Within DFT-HSE06, orthorhombic Ca-Au-Ga compound Ca2AuGa(010) in Amm2 (8.2-Å-thick slab) is found to have a work function of 3.1 eV.
A (010)-oriented surface of orthorhombic ThMoSi2 (thorium molybdenum silicide) in Pnma was studied in r2SCAN+rVV10, where its work function equals 3.7 eV.
hexagonal Zr-Mn-Ga-Sn compound ZrMn6GaSn5(10-11) in P-6m2 (top layer 2 Sn, then 2 Mn) was studied in DFT-r2SCAN, where its work function equals 4.3 eV.
A (010)-oriented surface of orthorhombic Rb2LiAs (rubidium lithium arsenide) in Cmcm (12.3-Å-thick slab) was studied in DFT-r2SCAN (remark: doubtful), where its work function equals 2.5 eV.
hexagonal Cs-Sn-Bi compound CsSnBi(10-10) in P6_3mc (7.9-Å-thick slab) was studied in vdW-DF3-opt1, where its work function equals 3.3 eV.